formula & space group & experiment & functional & result \\
\hline
Ca11InSb9 & No. 45 & - & r²SCAN+rVV10 shifted to the HSE06 gap & refractive index n_a at 589 nm 4.39; refractive index along the b axis at 589 nm 5.30; n (E ∥ c, λ = 589 nm) 4.43 \\
LiH2At & No. 63 & - & r²SCAN shifted to the HSE06 gap + SOC & refractive index n_a at 589 nm 1.93; refractive index along the b axis at 589 nm 1.88; n (E ∥ c, λ = 589 nm) 1.95 \\
RbKPt2O4 & Amm2 & - & r²SCAN shifted to the HSE06 gap & refractive index n_a at 589 nm 0.04; refractive index along the b axis at 589 nm 1.71; n (E ∥ c, λ = 589 nm) 2.05 \\
Rb2CuAs & No. 63 & - & r²SCAN+rVV10 shifted to the HSE06 gap & refractive index n_a at 589 nm 2.56; refractive index along the b axis at 589 nm 3.04; n (E ∥ c, λ = 589 nm) 3.16 \\
GaBrCl & No. 12 & - & r²SCAN+rVV10 shifted to the HSE06 gap & refractive index along the b axis at 589 nm 1.89; n(589 nm, E ⊥ ab) 1.97; refractive index n_a at 589 nm 2.11 \\
BaBi2Se4 & Cmcm & - & r²SCAN+rVV10 shifted to the HSE06 gap & refractive index n_a at 589 nm 5.00; refractive index along the b axis at 589 nm 4.38; n (E ∥ c, λ = 589 nm) 4.11 \\
K4NiAs2 & No. 166 & - & r²SCAN+rVV10 shifted to the HSE06 gap & ordinary refractive index at 589 nm 1.83; n (E ∥ c, λ = 589 nm) 3.90 \\
BaGeMoO6 & No. 149 & - & r²SCAN shifted to the HSE06 gap & ordinary refractive index at 589 nm 2.17; n (E ∥ c, λ = 589 nm) 2.07 \\
BiGaSe3 & No. 11 & - & r²SCAN+rVV10 shifted to the HSE06 gap & refractive index at 589 nm approximately along c* 3.22; refractive index along the b axis at 589 nm 3.36; real part of the refractive index at 589 nm with the electric field 4° off the a axis 3.97 \\
Ti3ICl7 & Cm & - & r²SCAN+U+rVV10 shifted to the HSE06 gap & refractive index along the b axis at 589 nm 1.45; refractive index at 589 nm at 4° to the c axis 2.03; n (λ = 589 nm, E nearly ⊥ bc) 2.19 \\
Li5Co2MnO8 & P1 & - & r²SCAN+U shifted to the HSE06 gap & 589 nm refractive index along an indicatrix axis inclined at 31° to b 2.28; real part of the refractive index at 589 nm with the electric field 45° off the a axis 2.57; refractive index at 589 nm at 43° to the c axis 2.60 \\
Li3CaReN3 & No. 148 & - & r²SCAN shifted to the HSE06 gap & ordinary refractive index at 589 nm 3.07; n (E ∥ c, λ = 589 nm) 3.57 \\
ZnGa2Se3S & No. 1 & - & r²SCAN shifted to the HSE06 gap & 589 nm refractive index along an indicatrix axis inclined at 35° to b 2.67; real part of the refractive index at 589 nm with the electric field 18° off the a axis 2.69; refractive index at 589 nm at 56° to the c axis 2.70 \\
MnSiF6·6H2O & No. 147 & MnSiF6(H2O)6 (hexagonal): refractive index 1.374 (at 589 nm, along c); MnSiF6(H2O)6 (trigonal (I6_1), R-3): refractive index 1.357 (at 589 nm, in the basal plane) & r²SCAN+U+rVV10 shifted to the HSE06 gap & ordinary refractive index at 589 nm 1.38; n (E ∥ c, λ = 589 nm) 1.40 \\
CsUCl5 & No. 15 & - & r²SCAN+U shifted to the HSE06 gap & refractive index at 589 nm at 14° to the c axis 1.69; real part of the refractive index at 589 nm with the electric field 39° off the a axis 1.74; refractive index along the b axis at 589 nm 1.75 \\
AgCu2TaS4 & No. 111 & - & r²SCAN shifted to the HSE06 gap & ordinary refractive index at 589 nm 2.58; n (E ∥ c, λ = 589 nm) 2.45 \\